Within r2SCAN, Sc4GaSnN in Cmcm is found to have a solar absorptance α_s (opaque) of 50 %, a VLT (10 nm film) of 32 %, a bandwidth of hyperbolic dispersion of 0.00 eV and a mean imaginary part of the interband dielectric function from 800 to 2500 nm of 26.

Within r2SCAN, ErFe₄Al₉Si₆ in P4₂/nmc is found to have a solar absorptance α_s (opaque) of 46 %, a VLT (10 nm film) of 14 %, a bandwidth of hyperbolic dispersion of 0.00 eV and a mean imaginary part of the interband dielectric function from 800 to 2500 nm of 25.

Cr₃AlB₄ in Pmmm was studied in r2SCAN, where its solar absorptance α_s (opaque) equals 46 %, its VLT (10 nm film) equals 24 %, its bandwidth of hyperbolic dispersion equals 0.00 eV and its mean imaginary part of the interband dielectric function from 800 to 2500 nm equals 44.

Gd2SnH2 in I4/mmm was studied in r2SCAN, where its solar absorptance α_s (opaque) equals 52 %, its VLT (10 nm film) equals 28 %, its bandwidth of hyperbolic dispersion equals 0.00 eV and its mean imaginary part of the interband dielectric function from 800 to 2500 nm equals 22.

Ba₂Zr₂O₅ in Imma was studied in r2SCAN, where its solar absorptance α_s (opaque) equals 82 %, its VLT (10 nm film) equals 82 %, its bandwidth of hyperbolic dispersion equals 0.00 eV and its mean imaginary part of the interband dielectric function from 800 to 2500 nm equals 4.4.

La₂CS in R3̄m was studied in r2SCAN, where its solar absorptance α_s (opaque) equals 71 %, its VLT (10 nm film) equals 61 %, its bandwidth of hyperbolic dispersion equals 0.00 eV and its mean imaginary part of the interband dielectric function from 800 to 2500 nm equals 8.0.

Within r2SCAN, Fe₃GaN in R3̄m is found to have a solar absorptance α_s (opaque) of 49 %, a VLT (10 nm film) of 29 %, a bandwidth of hyperbolic dispersion of 0.00 eV and a mean imaginary part of the interband dielectric function from 800 to 2500 nm of 35.

Within r2SCAN, Tm₄Zn₅Ge₆ in Cmc2₁ is found to have a solar absorptance α_s (opaque) of 49 %, a VLT (10 nm film) of 16 %, a bandwidth of hyperbolic dispersion of 0.00 eV and a mean imaginary part of the interband dielectric function from 800 to 2500 nm of 22.

SmAsS in Pnma was studied in r2SCAN, where its solar absorptance α_s (opaque) equals 57 %, its VLT (10 nm film) equals 34 %, its bandwidth of hyperbolic dispersion equals 0.00 eV and its mean imaginary part of the interband dielectric function from 800 to 2500 nm equals 16.

SrAg4As2 in R-3m was studied in r2SCAN, where its solar absorptance α_s (opaque) equals 57 %, its VLT (10 nm film) equals 22 %, its bandwidth of hyperbolic dispersion equals 0.00 eV and its mean imaginary part of the interband dielectric function from 800 to 2500 nm equals 6.9.